DFT results

Compound	Space group	Theory	Result
Sr₂CdSb₂	Cmc2₁	HSE06	total magnetic moment per formula unit 0.00 μ_B
Ti₅Pt₅GaGe₂Si₂	I-4m2	r²SCAN	magnetic moment 0.00 μB/formula unit